r2SCAN with HSE06 band edges predicts that a native oxygen interstitial (O(i)) in Zn3CaO4 (Cm) (remark: further charges may be stable) has a zero phonon line (electron capture at charge +1) of 2.09 eV, a relaxation energy (electron capture at charge +1) of 1.03 eV, a mean phonon energy (electron capture at charge +1) of 88 meV, a lower bound on the Huang Rhys factor (electron capture at charge +1) of 11.7 and an emission peak if radiative (electron capture at charge +1) of 1.06 eV.

HSE06 predicts that a zinc vacancy (Vac(Zn)) in brannerite-type V2ZnO6 (C2/m) has a zero phonon line (electron capture at charge +3) of 3.14 eV, a relaxation energy (electron capture at charge +3) of 1.74 eV, a mean phonon energy (electron capture at charge +3) of 49 meV, a lower bound on the Huang Rhys factor (electron capture at charge +3) of 35.3, a classical barrier to nonradiative capture (electron capture at charge +3) of 0.28 eV and an emission peak if radiative (electron capture at charge +3) of 1.40 eV.

r2SCAN with HSE06 band edges gives a native sulfur interstitial (S(i)) in TaTlS3 (Pnma) (remark: further charges may be stable) a zero phonon line (electron capture at charge +1) of 0.60 eV, a relaxation energy (electron capture at charge +1) of 0.54 eV, a mean phonon energy (electron capture at charge +1) of 30 meV, a lower bound on the Huang Rhys factor (electron capture at charge +1) of 18.2 and a classical barrier to nonradiative capture (electron capture at charge +1) of 0.00 eV.

r2SCAN with HSE06 band edges predicts that Fe on Sb's site in CdSbS2Cl (Pnma) (remark: further charges may be stable) has a zero phonon line (hole capture at charge -1) of 1.27 eV, a relaxation energy (hole capture at charge -1) of 0.36 eV, a mean phonon energy (hole capture at charge -1) of 28 meV, a lower bound on the Huang Rhys factor (hole capture at charge -1) of 12.8, a classical barrier to nonradiative capture (hole capture at charge -1) of 0.57 eV and an emission peak if radiative (hole capture at charge -1) of 0.91 eV.

r2SCAN with HSE06 band edges gives nitrogen replacing oxygen (NO) in TiSrO3 (P4mm) (Wyckoff position 1b at (0.5, 0.5, 0.02)) (remark: further charges may be stable; By its imaginary polar vibration the perfect crystal would distort at 0 K, and these numbers are for the undistorted form) a zero phonon line (electron capture at charge 0) of 2.04 eV, a relaxation energy (electron capture at charge 0) of 1.07 eV, a mean phonon energy (electron capture at charge 0) of 62 meV, a lower bound on the Huang Rhys factor (electron capture at charge 0) of 17.4, a classical barrier to nonradiative capture (electron capture at charge 0) of 0.22 eV and an emission peak if radiative (electron capture at charge 0) of 0.96 eV.

r2SCAN+rVV10 with HSE06 band edges gives selenium replacing tellurium (SeTe) in Rb2Te3 (Pnma) (direct coordinates 0.01 0.25 0.7, Wyckoff symbol 4c) a zero phonon line (hole capture at charge -2) of 0.98 eV, a relaxation energy (hole capture at charge -2) of 0.27 eV, a mean phonon energy (hole capture at charge -2) of 9 meV, a lower bound on the Huang Rhys factor (hole capture at charge -2) of 30.0, a classical barrier to nonradiative capture (hole capture at charge -2) of 0.47 eV and an emission peak if radiative (hole capture at charge -2) of 0.71 eV.

r2SCAN with HSE06 band edges gives vanadium replacing zinc in GaInZnO4 (R3m) (remark: further charges may be stable) a zero phonon line (hole capture at charge +2) of 1.84 eV, a relaxation energy (hole capture at charge +2) of 1.08 eV, a mean phonon energy (hole capture at charge +2) of 66 meV and a lower bound on the Huang Rhys factor (hole capture at charge +2) of 16.4.

r2SCAN+rVV10 with HSE06 band edges predicts that F on S's site in AuAsS (Pca21) has a zero phonon line (electron capture at charge 0) of 0.51 eV, a relaxation energy (electron capture at charge 0) of 0.20 eV, a mean phonon energy (electron capture at charge 0) of 14 meV, a classical barrier to nonradiative capture (electron capture at charge 0) of 0.12 eV, an emission peak if radiative (electron capture at charge 0) of 0.31 eV and an emission width at 300 K (electron capture at charge 0) of 0.24 eV.

r2SCAN+rVV10 with HSE06 band edges predicts that a native selenium interstitial (Se(i)) in ordered CdTe0.25Se0.75 (Pmm2) (remark: further charges may be stable) has a zero phonon line (electron capture at charge +2) of 0.95 eV, a relaxation energy (electron capture at charge +2) of 0.63 eV, a mean phonon energy (electron capture at charge +2) of 12 meV, a lower bound on the Huang Rhys factor (electron capture at charge +2) of 52.2 and a classical barrier to nonradiative capture (electron capture at charge +2) of 0.04 eV.

r2SCAN with HSE06 band edges predicts that vanadium replacing niobium in double perovskite NbDySr2O6 (remark: further charges may be stable) has a zero phonon line (hole capture at charge -1) of 3.18 eV, a relaxation energy (hole capture at charge -1) of 0.82 eV, a mean phonon energy (hole capture at charge -1) of 77 meV, a lower bound on the Huang Rhys factor (hole capture at charge -1) of 10.7, a classical barrier to nonradiative capture (hole capture at charge -1) of 1.69 eV and an emission peak if radiative (hole capture at charge -1) of 2.36 eV.

r2SCAN+rVV10 with HSE06 band edges predicts that oxygen replacing antimony (OSb) in ZnSr2SbP (P21/m) has a zero phonon line (electron capture at charge +1) of 0.59 eV and a classical barrier to nonradiative capture (electron capture at charge +1) of 0.03 eV.

r2SCAN with HSE06 band edges gives carbon replacing tungsten (CW) in WO3 (P21/c) a zero phonon line (electron capture at charge -1) of 1.81 eV, a mean phonon energy (electron capture at charge -1) of 90 meV, a classical barrier to nonradiative capture (electron capture at charge -1) of 0.15 eV, an emission peak if radiative (electron capture at charge -1) of 0.79 eV and an emission width at 300 K (electron capture at charge -1) of 0.74 eV.